Simulation summary

| compound | symmetry | functional | remark | result |
|---|---|---|---|---|
| Lu3 N4 Zr2 | P-3m1 | OFR2 | - | conventional cell volume (Z = 1) 127.0 Å³; volume per atom 14.11 Å³ |
| O4 Sn1 Zr1 | I4₁/a | rigid-ion Morse (force field) | - | conventional cell volume 270.6 Å³; number of atoms in the cell 24 |
| cubic Laves phase Ni₂Gd | - | SevenNet-0 (machine-learned potential) | - | conventional cell volume (24 atoms) 372.4 Å³ |
| Al1 Ba1 Ga2 Zn1 | I-4m2 | HSE | - | conventional cell volume (10 atoms) 223.8 Å³; volume per atom 22.38 Å³ |
| Fr1 O2 Sc1 | I-42d | GGA-PBEsol | - | conventional cell volume 333.7 Å³; number of atoms in the cell 16 |
| CsBiO2 | C2/c | GGA-PBE | - | conventional cell volume (16 atoms) 420.1 Å³ |
| Au1 Ga3 Yb4 | Im-3m | r2SCAN+rVV10 | - | conventional cell volume (16 atoms) 354.9 Å³ |
| Mn1 Rh4 | I4/m | r²SCAN | not the ground state | conventional cell volume (10 atoms) 137.7 Å³ |
| Sr2YPaN4 | P2/m | r²SCAN | - | conventional cell volume 133.0 Å³; number of formula units Z 1 |
| Ba8 Fe1 Ga3 Se4 | Cm | r²SCAN | - | conventional cell volume 1183 Å³; number of atoms in the cell 32 |
| Mg2CdTe3 | Cc | HSE | - | conventional cell volume 822.7 Å³; number of formula units Z 4 |
| Hg2 Mg1 Te3 | Cc | r2SCAN+rVV10 | - | conventional cell volume (Z = 4) 823.4 Å³; volume per atom 34.31 Å³ |
| BaTm2NiSe5 | I4/mcm | GGA-PBE | - | conventional cell volume (36 atoms) 875.5 Å³ |
| Hf1 Na1 Nb1 O6 Sr1 | F-43m | WC | - | conventional cell volume (40 atoms) 521.5 Å³ |
| As1 Mg2 P3 Sn2 | C2 | r2SCAN+rVV10 | - | conventional cell volume 406.4 Å³; number of formula units Z 2 |
| Hf4PdPt3Ge4 | P-43m | PET-MAD-S 1.6 (machine-learned potential) | - | conventional cell volume 228.7 Å³; number of atoms in the cell 12; volume per atom 19.06 Å³ |